Calculated properties

When TaNb₂Au₆Al₃ (space group Cmmm) is calculated with PET-OMAD-S (machine-learned potential), the conventional cell volume is 392.0 Å³ and the number of formula units Z is 2.
We ran r²SCAN on cerium oxide fluoride (space group P4/nmm) and found that its unit-cell volume (6 atoms) is 93.42 Å³ and its volume per atom is 15.57 Å³.
We ran r²SCAN on LiNi5Sn3 (space group Cmcm) and found that its unit cell volume (Z = 4) is 495.0 Å³.
We ran r²SCAN on Mn9Fe (space group C2/m) and found that its unit-cell volume (20 atoms) is 281.6 Å³ and its volume per atom is 14.08 Å³.
We ran r²SCAN+D4 on H₃PO₂ (space group P2₁) and found that its unit cell volume is 115.7 Å³ and its number of formula units Z is 2.
When gadolinium sulfofluoride (space group P4/nmm) is calculated with HSE06, the cell volume is 101.1 Å³ and the number of formula units Z is 2.
We ran r²SCAN+rVV10 on SnNb₂S₆ (space group P3̄m1) and found that its conventional cell volume (9 atoms) is 186.6 Å³ and its volume per atom is 20.73 Å³.
We ran PET-OMAD-S (machine-learned potential) on Ga₃NAs₂ (space group Cm) and found that its unit cell volume is 439.0 Å³ and its number of formula units Z is 4.
We ran GGA-PBEsol on In₃Al₄AsSb₆ (space group R3m) and found that its unit-cell volume (hexagonal axes, Z = 3) is 1287 Å³.
When caesium manganese chloride (space group Pm3̄m) is calculated with GGA-PBEsol, the cell volume V (5 atoms) is 125.3 Å³.
When Cs₃TlF₆ (space group I4/mmm) is calculated with LDA, the cell volume is 439.6 Å³ and the number of atoms in the cell is 20.
When rhombohedral Lu₆UO₁₂ is calculated with r²SCAN, the unit cell volume (hexagonal axes) is 760.4 Å³ and the number of formula units Z is 3.